First-principles data

HSE06 hybrid DFT predicts that Cs2KYCl6 (Fm-3m, #225) (remark: doubtful: it includes the strain energy of another functional's geometry) has an energy of formation of -2.31 eV per atom.